Computed values

We ran r2SCAN + spin-orbit coupling on orthorhombic PdSrBaF6 in Aea2 and found that its valence spin splitting is 0.00 meV and its conduction spin splitting is 1 meV. When Rb3LiS2 in Ibam is calculated with r2SCAN + spin-orbit coupling, the valence spin splitting is 0.00 meV, the valence spin splitting coefficient α is 0.00 eV Å, the conduction spin splitting is 0.00 meV and the conduction spin splitting coefficient α is 0.00 eV Å. When triclinic CH6CaN2O10Re2 in P-1 is calculated with r2SCAN + spin-orbit coupling, the valence spin splitting is 0.00 meV, the valence spin splitting coefficient α is 0.00 eV Å, the conduction spin splitting is 0.00 meV and the conduction spin splitting coefficient α is 0.00 eV Å. When kawazulite (Bi2Te2Se) is calculated with r2SCAN + spin-orbit coupling, the valence spin splitting is 0.00 meV, the valence spin splitting coefficient α is 0.00 eV Å, the conduction spin splitting is 0.00 meV and the conduction spin splitting coefficient α is 0.00 eV Å. When tetragonal Zr2SrBa2O7 in I4/mmm is calculated with r2SCAN + spin-orbit coupling, the valence spin splitting is 0.00 meV, the valence spin splitting coefficient α is 0.00 eV Å, the conduction spin splitting is 0.00 meV and the conduction spin splitting coefficient α is 0.00 eV Å. When monoclinic C14H22 in P2_1/c is calculated with r2SCAN + spin-orbit coupling, the valence spin splitting is 0.00 meV, the valence spin splitting coefficient α is 0.00 eV Å, the conduction spin splitting is 0.00 meV and the conduction spin splitting coefficient α is 0.00 eV Å. We ran r2SCAN + spin-orbit coupling on tetragonal CsPbBF4Br2 in P-4m2 and found that its valence spin splitting is 0.00 meV, its valence spin splitting coefficient α is 0.22 eV Å and its conduction spin splitting is 1600 meV. When monoclinic BeNaRbCl4 in P2_1/m is calculated with r2SCAN + spin-orbit coupling, the valence spin splitting is 0.00 meV, the valence spin splitting coefficient α is 0.00 eV Å, the conduction spin splitting is 0.00 meV and the conduction spin splitting coefficient α is 0.00 eV Å.